DFT results

MnIrCoGe in F-43m, at 3 GPa / DFT (PBEsol) / lowest zone-center optical phonon frequency (negative if imaginary) 186.0 cm-1
(100) Mg3Mn2Al18 surface in Fd-3m, cubic, terminated by 2 Al, with MgAl4 beneath / DFT (r2SCAN) / electron work function 4.26 eV
Sr3TeO6 in I41/a, temperature: 300 / DFT (r2SCAN) / lattice thermal conductivity along the most conductive direction at 300 K (BTE, r2SCAN) 0.81 W/m·K / κL (avg., isotopically pure, 300 K, r2SCAN-BTE) 0.76 W/m·K / τ_4ph⁻¹/τ_tot⁻¹ for heat-carrying modes (r2SCAN-BTE, T = 300 K) 15.8 % / r2SCAN BTE mean free path Λ50 at 50% thermal conductivity accumulation at 300 K 3.1 nm / r2SCAN phonon thermal conductivity in the a direction at 300 K from Boltzmann transport theory 0.81 W/m·K / κ_lat,b (300 K, BTE, r2SCAN) 0.81 W/m·K
CoAu5In4 in Cm / DFT (PBEsol) / unit-cell parameter a 13.49 Å / unit-cell parameter b 4.391 Å / cell parameter along the c axis 8.014 Å / crystallographic density Dx 12.73 g/cm³ / avg. NN distance rNN 2.675 Å / β angle of the conventional unit cell 124.3 °
La2RhIrAl4 in Amm2, orthorhombic / DFT (r2SCAN) / avg. Bader charge (La) 1.39 e / avg. Bader charge (Rh) -3.36 e / avg. Bader charge (Ir) -4.03 e / avg. Bader charge (Al) 1.15 e
RbK2GeF8 in P2/m / r2SCAN shifted to the HSE06 gap / RI (long-wavelength limit) 1.43 / clamped-ion dielectric permittivity ε(∞) 2.05 / refractive index n (λ = 589 nm) 1.44 / optical birefringence (λ → ∞) 0.125 / birefringence value (Δn) at λ = 589 nm 0.150 / Abbe number Vd 42
Y2Ru4IrB4 in Fmmm, orthorhombic / DFT (r2SCAN) / abs. cross section per particle volume (small sphere in water, 400–700 nm) 16 μm²/μm³ / abs. cross section per particle volume (small sphere in water, 700–1350 nm) 6.8 μm²/μm³
Ca2PdPtGe4 in Amm2 / DFT (r2SCAN) / average interband ε₂ between 800 and 2500 nm 23
rutile GeO2 / DFT (r2SCAN) / hole effective mass in the Fröhlich model 1.4 m_0 / electron Fröhlich mass 0.27 m_0
Ba4SrPa3O12 in Im-3m, cubic / DFT (r2SCAN) / plasma frequency 0.57 eV / square root of the mean-square Fermi velocity 0.49 ×10⁵ m/s / electrical resistivity times electron MFP 80.2 ×10⁻¹⁶ Ω m² / current spin polarisation P 34 %
Y3Ni2PdAl3 in P-62m, hexagonal / DFT (r2SCAN) / Y 4d orbital occupancy per atom 2.2 / mean energy of the filled yttrium 4d states measured from the Fermi level -2.13 eV / Ni 3d orbital occupancy per atom 8.9 / mean energy of the filled nickel 3d states measured from the Fermi level -1.84 eV / Pd 4d orbital occupancy per atom 9.3 / mean energy of the filled palladium 4d states measured from the Fermi level -3.93 eV
W2TiSiC4 in P3m1, +2% biaxial strain in the (0001) plane, other dimensions held / DFT (PBEsol) / lowest zone-center optical phonon frequency (negative if imaginary) 66.91 cm-1
Nb2CrRh in P4/mmm, tetragonal / DFT (r2SCAN) / unscreened Drude plasma energy 4.81 eV / minimum unscreened plasma energy over polarizations 4.31 eV / first (lowest) plasmon energy 10.99 eV / LSPR quality factor −ε′/ε″ (λ = 633 nm) 0.07 / αs (opaque sample) 37 % / light transmittance τv of a 10 nm layer 13 %
P-3m1 Sm2O2Se(01-11) on a C2/c CaGa4O7(110) substrate / r2SCAN+rVV10 with HSE06 band edges (remark: 4f levels left out) / band offset VBM(film) − VBM(substrate) 2.31 eV / band offset CBM(film) − CBM(substrate) 0.796 eV
Al(SO4)F in P-1, triclinic / r2SCAN+rVV10 / enthalpy of formation -2.42 eV/atom
La3BiO7 in Cmcm, orthorhombic, at 300 K / DFT (r2SCAN) / κ_lat 3.4 W/m·K / κL (isotopically pure) 3.4 W/m·K / phonon thermal conductivity for a grain size of 100 nm 2.3 W/m·K / lattice thermal diffusivity αL 1.5 mm²/s / isochoric heat capacity Cv 2.18 MJ/(m³ K) / heat-capacity-weighted anharmonic linewidth (% of frequency) 4.4
Tm/AlN(0001) / r2SCAN with HSE06 band edges (remark: this method failed its lab check; 4f levels left out) / φBn 1.58 eV / φBp 4.03 eV
Na3SiSe4 in P21/c, monoclinic, As_Se, site 4e at 0.48 0.15 0.22 / r2SCAN+rVV10 with HSE06 band edges / (1+/0) donor level above the valence band 0.57 eV / (1+/0) donor level below the conduction band 2.17 eV / (0/1-) acceptor level above the valence band 1.54 eV / (0/1-) acceptor level below the conduction band 1.20 eV
Rb2TeI4 in I4/mmm, tetragonal / r2SCAN+rVV10 / energy above hull (E_hull) 31 meV per atom / E_coh 2.45 eV/atom / crystallographic density Dx 4.18 g/cm³ / heat of formation with spin-orbit effects included -1.016 eV/atom
Au3NbTe4 in P-43m, Au vacancy, in the growth that favours it most / r2SCAN+rVV10 with HSE06 band edges / E_form at the VBM (q = 0) 0.73 eV / E_form at the VBM (q = -1) 0.79 eV
(100) FeCu8 surface in I4/mmm, tetragonal, 7.6 Å film / DFT (PBEsol) (remark: not the ground state) / surface energy per unit area 1.95 J m⁻²
Zr5As2Te4 in R-3m / r2SCAN+rVV10 / Zr 4d projected DOS at the Fermi level (states/eV per Zr atom) 0.51 / As 4s projected DOS at the Fermi level (states/eV per As atom) 0.004 / As 4p projected DOS at the Fermi level (states/eV per As atom) 0.044 / Te 5s projected DOS at the Fermi level (states/eV per Te atom) 0.005 / Te 5p projected DOS at the Fermi level (states/eV per Te atom) 0.087
In4Se3S in Cm / hybrid DFT (HSE06) / theoretical energy gap 1.29 eV
(100) ordered AlP0.4As0.6 surface in C2, monoclinic, 13.3 Å film / HISS+SOC / surface electron affinity (EA) 4.49 eV
SnGeO4 in I41md, holes / HSE06 with spin–orbit coupling / thermoelectric power (TEP) at 600 K with doping of 1e+18 per cubic centimetre 637 μV/K / thermoelectric power (TEP) at 600 K with doping of 1e+19 per cubic centimetre 439 μV/K / thermoelectric power (TEP) at 600 K with doping of 1e+20 per cubic centimetre 247 μV/K / thermoelectric power (TEP) at 600 K with doping of 1e+21 per cubic centimetre 96 μV/K
Rb2SnTe2S in P-1, triclinic / r2SCAN+rVV10 / Sn-site Vzz -11.2 ×10²¹ V/m² / η of the EFG at Sn 0.97 / S-site Vzz -13.5 ×10²¹ V/m² / η of the EFG at S 0.40 / S NQCC (absolute value) 22.6 MHz / max. NQR freq. (S) 11.6 MHz
ZrTiIr in Pnma, orthorhombic / DFT (r2SCAN) / interband imaginary permittivity ε″ at 3 eV 17 / interband imaginary permittivity ε″ at 5 eV 12
Hf2WTiO8 in C2, monoclinic, v_O⁰ (next to 2 Hf and 1 Ti), 36-atom cell / DFT (PBEsol) / N(E) within ~0.4 eV of EF 0.465 states/eV per atom / spin polarization near EF 49.95 % / total spin moment ms of the cell 4.416 μB / maximum local spin moment 0.615 μB
La2Ge2VN5 in P21 / DFT (r2SCAN) / net magnetic moment μ 0.00 μB/atom
Ta3N5 in Cmcm, orthorhombic, +3% uniaxial strain along [001] / hybrid DFT (HSE06) / theoretical lowest direct bandgap 2.448 eV
MnOs2O8 in P-1, triclinic / DFT (r2SCAN) / average spin moment per Mn atom including induced moments 3.73 μB
ordered Ba0.5Sr0.5Mg in Fm-3m, cubic / DFT (r2SCAN) / unscreened Drude plasma energy 3.38 eV / first (lowest) plasmon energy 7.76 eV / LSPR quality factor −ε′/ε″ (λ = 633 nm) 0.21 / αs (opaque sample) 39 % / light transmittance τv of a 10 nm layer 36 % / average interband ε₂ between 800 and 2500 nm 22